Calculated properties

InGaSe2 in I4/mcm (constrained to the InGaTe2 lattice) was studied in DFT-LDA (remark: doubtful), where its lowest zone-center optical phonon frequency (negative if imaginary) equals -45.72 cm-1.
TiNiGe in Pnma was studied in HSE06 + spin-orbit coupling, where its undoped thermopower at 300 K with ∇T along a equals 11 μV K⁻¹, its undoped thermopower at 600 K with ∇T along a equals 9 μV K⁻¹, its undoped thermopower at 900 K with ∇T along a equals -13 μV K⁻¹, its Sb (undoped, 300 K) equals -33 μV K⁻¹, its Sb (undoped, 600 K) equals -23 μV K⁻¹ and its Sb (undoped, 900 K) equals -13 μV K⁻¹.